crystal, symmetry, system, method, remark, result
K3LiPb2Sn2, Cmcm, -, r2SCAN meta-GGA, -, occupation n_5s per Sn atom 1.6; occupied Sn 5s band center relative to the valence band maximum -6.34 eV; occupation n_5p per Sn atom 3.0; occupied Sn 5p band center relative to the valence band maximum -1.57 eV
C16H16O3, P-1, -, r²SCAN+rVV10, -, E_f -0.02 eV atom⁻¹
Sc5Ag4Al, "P4/mmm, no. 123", -, r²SCAN+D3(BJ), -, calculated E_g 0.00 eV
RaCdP2O7, "P-1, no. 2", -, r2SCAN meta-GGA, -, closest P–O contact distance 1.50 Å; closest Cd–O contact distance 2.21 Å; closest Ra–O contact distance 2.73 Å
Sc3MnAl3Ge2, "P-62m, no. 189", -, r2SCAN meta-GGA, "metallic, and in good metals electrons carry most of the heat", "ratio of bulk to shear moduli (K/G) 1.36; speed of sound (longitudinal) 6.64 km s⁻¹; v_t 4.05 km s⁻¹; mean sound velocity v_m 4.47 km s⁻¹; Debye temperature 514 K; κ_ph,min 1.2 W m⁻¹ K⁻¹"
Rb2Ni3Se4, "Fddd, no. 70", -, r2SCAN meta-GGA, -, energy above the convex hull 0.0 meV per atom; cohesive energy 3.60 eV atom⁻¹; crystallographic density D_x 4.90 g cm⁻³
scheelite-type silver pertechnetate, "I41/a, no. 88", -, r2SCAN meta-GGA, -, electronic part of the relative permittivity (ε_el) 5.11; ionic permittivity 3.88; index of refraction 2.26; linear birefringence 0.047; below-gap reflectance 0.149; electronic dipole polarizability 11.2 Å³ per formula unit
NbP2Se6, "P1, no. 1", -, r²SCAN+rVV10, -, stiffness matrix element C45 -0.2 GPa; stiffness matrix element C46 -3.1 GPa; stiffness matrix element C56 -0.2 GPa
Na2OsO5(O2), "P21, no. 4", -, r2SCAN meta-GGA, -, occupation n_5d per Os atom 4.6; occupied Os 5d band center relative to the valence band maximum -5.68 eV; occupation n_2p per O atom 4.5; occupied O 2p band center relative to the valence band maximum -2.94 eV
Zr4PdZn, "P4/mmm, no. 123", -, DFT (PBEsol), -, E_f -0.35 eV atom⁻¹
Ba4Zn2As2BiSb, "Pm, no. 6", -, HSE06 hybrid DFT, -, E_f -1.02 eV atom⁻¹
Ta2NbRu6Pt3, "C2/m, no. 12", under an applied pressure of 6 GPa, DFT (PBEsol), -, calculated E_g 0.00 eV